rSCAN run on NbP (space group #160) finished: volume of the conventional unit cell (hexagonal axes, 12 atoms) = 192.9 Å³
r²SCAN+SOC run on W2Nb2Si3Ge (space group #6) finished: cell volume = 125.4 Å³, number of atoms in the cell = 8
PET-OMat-S (machine-learned potential) run on Pd4GeSi (space group #187) finished: volume of the unit cell = 89.25 Å³, number of formula units Z = 1, volume per atom = 14.88 Å³
r²SCAN+rVV10 run on Fr2AgCmCl6 (space group #225) finished: volume of the conventional unit cell = 1252 Å³, number of atoms in the cell = 40